When orthorhombic NiIrB [Fdd2, No. 43] is calculated with r²SCAN (remark: the magnetic order is undecided), the magnetic moment is 0.35 μB/formula unit.
We ran GGA-PBEsol on rhombohedral TaNbCo4 [R-3m, No. 166] (remark: another spin order may be lower) and found that its magnetic moment is 0.62 μB per formula unit.
When monoclinic CoCu5 [P2/m, No. 10] is calculated with r²SCAN+rVV10 (remark: another spin order may be lower), the magnetic moment is 1.83 μB per formula unit.
We ran HSE on trigonal RbCuInF6 [P-31m, No. 162] (remark: doubtful: the run may have ended in a false, metastable or unconverged electronic or spin state; another spin order may be lower) and found that its total magnetic moment is 1.02 μB per formula unit.
When monoclinic PbSb2O4 [C2/m, No. 12] is calculated with r²SCAN+rVV10, the total magnetic moment per formula unit is 0.00 μB.
We ran GGA-PBEsol on tetragonal Nb6Mo4CoRu [I4/mmm, No. 139] (remark: another spin order may be lower) and found that its total magnetic moment is 0.76 μB per formula unit.
We ran r²SCAN+rVV10 on L21 MgNi2Sb and found that its net magnetic moment per f.u. is 0.00 Bohr magnetons.
When rhombohedral RaEuO2 [R-3m, No. 166] is calculated with r²SCAN (remark: the magnetic order is undecided), the total magnetization is 6.89 μB per formula unit.
When orthorhombic FePt2Ni2 [Imm2, No. 44] is calculated with GGA-PBE (remark: another spin order may be lower), the total magnetic moment is 4.96 μB per formula unit.
We ran r²SCAN+U on orthorhombic Ni2O(PO4) [Pnma, No. 62] and found that its magnetic moment per formula unit is 3.00 μB.
We ran r²SCAN+rVV10 on RbCu2TaSe4 [Ama2] and found that its total magnetic moment per formula unit is 0.00 μB.
We ran GGA-PBE on orthorhombic Ba2LaInSe3S2 [Cmc21, No. 36] and found that its magnetic moment is 0.00 μB/formula unit.
When tetragonal TiZnAl2 [P4/mmm, No. 123] is calculated with r²SCAN+rVV10, the net magnetic moment is 0.00 μB/formula unit.
We ran LDA on TaVSn2S6TeSe [P3m1] (remark: another spin order may be lower) and found that its total magnetization is 1.1 μB per formula unit.
When hexagonal CoPtNi [P-6m2, No. 187] is calculated with r²SCAN (remark: another spin order may be lower), the net magnetic moment is 3.24 μB per formula unit.
When Mn2CoSi3 [Cmmm] is calculated with OFR2, the magnetic moment is 0.00 μB/formula unit.